compound, space group, theory, result
Ba3NiAu, C2/m, r²SCAN+rVV10, elastic constant (C46) 0.4 GPa
Sc6As2S, C2/m, r2SCAN meta-GGA, elastic constant (C11) 104 GPa; elastic constant (C12) 54.0 GPa; elastic constant (C13) 59.7 GPa; elastic constant (C22) 162 GPa; elastic constant (C23) 54.2 GPa; elastic constant (C33) 157 GPa
CsC3ON3, #14, r2SCAN meta-GGA, elastic constant (C44) 5.4 GPa; elastic constant (C55) 11.3 GPa; elastic constant (C66) 3.4 GPa; elastic constant (C15) -3.2 GPa; elastic constant (C25) 0.6 GPa; elastic constant (C35) -1.3 GPa
barium vanadium sulfide, #9, r²SCAN and HSE06, elastic constant (C46) 0.8 GPa
SrAuScSe3, #11, r2SCAN meta-GGA, elastic constant (C46) 0.8 GPa
Ca2MnGeO6, P21/c, r²SCAN+U, elastic constant (C46) -4.3 GPa
SrAgW2O8, #2, r2SCAN meta-GGA, elastic constant (C44) 39.4 GPa; elastic constant (C55) 51.4 GPa; elastic constant (C66) 53.7 GPa; elastic constant (C14) -13.8 GPa; elastic constant (C15) -12.6 GPa; elastic constant (C16) 7.2 GPa
tetragonal perovskite TiSnO3, P4mm, r2SCAN meta-GGA, elastic constant (C11) 190 GPa; elastic constant (C12) 89.7 GPa; elastic constant (C13) 51.2 GPa; elastic constant (C33) 57.7 GPa; elastic constant (C44) 26.6 GPa; elastic constant (C66) 105 GPa